DFT results

Q: What does r2SCAN+rVV10 give for P-3m1 Co2AlSi2(0001) on Fm-3m CdO(100)?
A: The shortest distance across is 1.75 Å and the interface dipole is 1.57 eV.

Task: estimate the r2SCAN+rVV10 result for IrF3 (0001) [R-3c] with a TaO2 (100) [P42/mnm] overlayer.
Answer: shortest distance across 2.02 Å and interface dipole -1.81 eV